Calculated properties

formula & space group & method & result \\
\hline
elpasolite Cs2KInF6 & Fm-3m & DFT-r2SCAN & volume of the conventional unit cell 794.4 Å³; number of atoms in the cell 40; volume per atom 19.86 Å³ \\
Al2 As1 Cu1 Se2 & #119 & DFT-r2SCAN & unit cell volume (12 atoms) 264.4 Å³ \\
AgZnSbO4 & I-4 & DFT-PBEsol & cell volume (14 atoms) 230.6 Å³ \\
MgNiP & F-43m & DFT-r2SCAN & cell volume (12 atoms) 172.0 Å³ \\
KPF6 & R-3 & DFT-HSE06 & conventional cell volume (hexagonal axes, 24 atoms) 336.5 Å³ \\
NbGe3 & Pm-3n & SCAN & conventional cell volume 133.5 Å³; number of atoms in the cell 8 \\
vanadium trioxide & #71 & DFT-r2SCAN & conventional cell volume 97.37 Å³; number of formula units Z 2 \\
FrRa2Nb3O10 & P4/mmm & DFT-r2SCAN & conventional cell volume (Z = 1) 259.5 Å³; volume per atom 16.22 Å³ \\
Cu1 Fe3 & #221 & EAM (force field) & volume of the conventional unit cell (4 atoms) 48.01 Å³ \\
La1 Mg1 Sb2 & #57 & optB86b-vdW & unit cell volume (16 atoms) 448.8 Å³ \\
Ga3BP4 & P-43m & PET-OMat-S (machine-learned potential) & volume of the unit cell (8 atoms) 146.0 Å³ \\
SnCN2 & R-3m & DFT-PBEsol & cell volume (hexagonal axes, Z = 3) 190.5 Å³ \\